Within DFT-LDA, Be5Zr (P6/mmm) is found to have a cell volume of 59.50 Å³ and a number of atoms in the cell of 6.
SrPtSb (P-6m2, no. 187) was studied in r2SCAN+rVV10, where its cell volume equals 79.62 Å³ and its number of formula units Z equals 1.
UGeTe4 (Cmc21) was studied in r2SCAN+rVV10, where its cell volume (Z = 4) equals 776.2 Å³.
Within PET-OMATPES (a learned potential that was trained on r2SCAN), at its own relaxed structure and not DFT's, tetragonal KHF2 is found to have a cell volume of 210.9 Å³ and a number of formula units Z of 4.
Au2CuSn3 (P6_3/mcm, no. 193) was studied in PET-MAD-S 1.6 (machine-learned potential), where its cell volume equals 258.8 Å³ and its number of formula units Z equals 2.
Within WC, KAlS2 (Ama2, no. 40) is found to have a cell volume of 470.5 Å³ and a number of formula units Z of 4.
rocksalt CdO was studied in SevenNet-0 (machine-learned potential), where its cell volume equals 109.5 Å³ and its number of atoms in the cell equals 8.
Within DFT (r2SCAN), BeZn15Ge16P32 (I-4, no. 82) is found to have a cell volume (Z = 2) of 2531 Å³ and a volume per atom of 19.77 Å³.
Within optPBE-vdW, Ti5Se3S (Cm, no. 8) is found to have a cell volume (18 atoms) of 324.7 Å³.
Within PET-MAD-S 1.6 (machine-learned potential), TaNbCN (Pmm2, no. 25) is found to have a cell volume of 89.66 Å³, a number of atoms in the cell of 8 and a volume per atom of 11.21 Å³.
Within BLYP, Ba2B6O9(OH)4 (P21) is found to have a cell volume of 535.0 Å³, a number of formula units Z of 2 and a volume per atom of 10.70 Å³.
Within LAK, SnTe3 (P4/mmm, no. 123) is found to have a cell volume (Z = 1) of 137.8 Å³ and a volume per atom of 34.46 Å³.
Be3N2 (R-3c, no. 167) was studied in DFT (r2SCAN), where its cell volume (hexagonal axes) equals 198.9 Å³, its number of atoms in the cell equals 30 and its volume per atom equals 6.630 Å³.
Within DFT (PBE), wurtzite InP (P63mc) is found to have a cell volume (Z = 2) of 105.5 Å³.
Within DFT (r2SCAN), YScNi2Si4 (Pmma, no. 51) is found to have a cell volume (16 atoms) of 247.2 Å³ and a volume per atom of 15.45 Å³.
Within vdW-DF, Cu4ClI3 (Cm, no. 8) is found to have a cell volume (16 atoms) of 472.6 Å³.
LiSrPd2As2 (P-3m1) was studied in DFT (r2SCAN), where its cell volume (6 atoms) equals 114.4 Å³.
Within r2SCAN+rVV10, C8H14N4OS (P-1) is found to have a cell volume (Z = 2) of 501.2 Å³.
Within MACE-MPA-0 (machine-learned potential), Mg3SnZn2O6 (Cm, no. 8) is found to have a cell volume of 321.6 Å³ and a number of formula units Z of 2.
Within DFT (r2SCAN), Ti3Mo2 (R-3m, no. 166) is found to have a cell volume (hexagonal axes) of 243.9 Å³, a number of atoms in the cell of 15 and a volume per atom of 16.26 Å³.
Ba2Ge2BN (Imm2, no. 44) was studied in r2SCAN+rVV10, where its cell volume equals 1190 Å³ and its number of atoms in the cell equals 48.
Ac3CBi (Pnma, no. 62) was studied in DFT (r2SCAN), where its cell volume equals 648.4 Å³ and its number of formula units Z equals 4.
HgW2Se2S2 (Pm, no. 6) was studied in DFT (r2SCAN), where its cell volume equals 304.4 Å³, its number of formula units Z equals 2 and its volume per atom equals 21.74 Å³.
K3NbO4 (I-42m) was studied in DFT (PBEsol), where its cell volume (16 atoms) equals 342.1 Å³.
SrFeCO2 (P4/mmm, no. 123) was studied in vdW-DF-C09, where its cell volume (5 atoms) equals 57.65 Å³.
GaAl3As4 (R3m, no. 160) was studied in GFN1-xTB (tight binding), where its cell volume (hexagonal axes, 24 atoms) equals 534.2 Å³ and its volume per atom equals 22.26 Å³.
TiMn2 (P63/mmc) was studied in DFT (PBE), where its cell volume equals 151.4 Å³ and its number of formula units Z equals 4.
AgCNTe (Pnnm, no. 58) was studied in DFT (r2SCAN), where its cell volume (16 atoms) equals 412.1 Å³ and its volume per atom equals 25.76 Å³.
Li2Tl2STe3 (C2, no. 5) was studied in DFT (r2SCAN), where its cell volume equals 502.7 Å³ and its number of formula units Z equals 2.
Within DFT (PBEsol), TaWZr2C4 (R-3m, no. 166) is found to have a cell volume (hexagonal axes, Z = 3) of 276.6 Å³.
Within DFT (PBE), GaAl3AsSb3 (R3m, no. 160) is found to have a cell volume (hexagonal axes) of 683.4 Å³, a number of atoms in the cell of 24 and a volume per atom of 28.47 Å³.
ScCoRhGa (F-43m, no. 216) was studied in DFT (r2SCAN), where its cell volume equals 226.1 Å³ and its number of formula units Z equals 4.